Calculated properties

AuPdAgO4 in Imma / DFT (r2SCAN) / bulk modulus divided by modulus of rigidity 5.60 / vl 4.25 km/s / shear wave velocity 1.61 km/s / mean sound speed 1.83 km/s / θ_Debye 230 K / κ_min 0.74 W m⁻¹ K⁻¹